First-principles data

* orthorhombic Ti6Zn5Ga (#65): r2SCAN ρ × λ (worst axis) 22.0 ×10⁻¹⁶ Ω m², charge-current spin polarization Pj 3 %
* monoclinic Nb2P4O15 (#4), S replacing O (S_O), Wyckoff site 2a, x = 0.16, y = 0.21, z = 0.32: HSE06 (remark: further charges may be stable) ε(4+/3+) − Ev 0.67 eV, Ec − ε(4+/3+) 4.67 eV, ε(3+/2+) − Ev 1.62 eV, Ec − ε(3+/2+) 3.72 eV, ε(2+/0) − Ev 2.77 eV, Ec − ε(2+/0) 2.57 eV
* rock-salt YN (Fm-3m): r2SCAN shear modulus of elasticity 129 GPa, Young modulus 308 GPa, ν 0.20, density ρ 5.82 g cm⁻³, bulk modulus under hydrostatic loading 170 GPa, universal elastic anisotropy (AU) 0.00 [expt.: density = 5.87 g/cm³ (cubic)]
* RhAl5 (P-62m): r2SCAN mean atomic volume 14.9 A^3/atom